Computed values

An electron trapped by its own lattice distortion in 3R-MoTe2 was studied in r2SCAN+rVV10 (remark: no self-trapped carrier was found), where its stabilisation energy of the self-trapped state equals 0.00 eV. An electron trapped by its own lattice distortion in rhombohedral TlCd(NO2)3 [R3] was studied in DFT (r2SCAN), where its stabilisation energy of the self-trapped state equals 1.03 eV, its energy level below the conduction band minimum equals 2.25 eV, its distortion energy E_dist equals 1.22 eV and its hopping barrier equals 0.37 eV. Within DFT (r2SCAN), a self-localized hole in A-type Dy2O3 is found to have a stabilisation energy of the self-trapped state of 0.34 eV, an energy level above the valence band maximum of 1.31 eV, a distortion energy E_dist of 0.97 eV and a hopping barrier of 0.20 eV. A self-trapped hole in AgCd2GaS4 [I-42m] was studied in DFT (r2SCAN) (remark: no self-trapped carrier was found), where its stabilisation energy of the self-trapped state equals 0.00 eV. An electron trapped by its own lattice distortion in monoclinic TiSnO3 [P2_1/m] was studied in r2SCAN+rVV10, where its stabilisation energy of the self-trapped state equals 0.47 eV, its energy level below the conduction band minimum equals 1.21 eV, its distortion energy E_dist equals 0.74 eV and its hopping barrier equals 0.11 eV. An electron trapped by its own lattice distortion in tetragonal SrBiS2F [P4/nmm] was studied in r2SCAN+rVV10 (remark: By its imaginary polar vibration the perfect crystal would distort at 0 K, and these numbers are for the undistorted form; no self-trapped carrier was found), where its stabilisation energy of the self-trapped state equals 0.00 eV. A self-localized hole in orthorhombic HgBeS2 [Pna2_1] was studied in DFT (r2SCAN) (remark: no self-trapped carrier was found), where its stabilisation energy of the self-trapped state equals 0.00 eV. Within DFT (r2SCAN), a self-localized hole in β-SnB4O7 is found to have a stabilisation energy of the self-trapped state of 0.60 eV, an energy level above the valence band maximum of 1.81 eV, a distortion energy E_dist of 1.21 eV and a hopping barrier of 0.29 eV. A self-trapped hole in In4As3P [P-43m] was studied in r2SCAN+rVV10 (remark: no self-trapped carrier was found), where its stabilisation energy of the self-trapped state equals 0.00 eV. A self-localized hole in HfZrO4 [P-1] was studied in DFT (r2SCAN), where its stabilisation energy of the self-trapped state equals 0.35 eV, its energy level above the valence band maximum equals 1.11 eV and its distortion energy E_dist equals 0.76 eV. A self-localized hole in kesterite-type Cu2MgSnSe4 was studied in DFT (r2SCAN) (remark: no self-trapped carrier was found), where its stabilisation energy of the self-trapped state equals 0.00 eV. Within DFT (r2SCAN), a self-localized hole in monoclinic YAl7N8 [Cm] is found to have a stabilisation energy of the self-trapped state of 0.49 eV, an energy level above the valence band maximum of 1.22 eV and a distortion energy E_dist of 0.73 eV.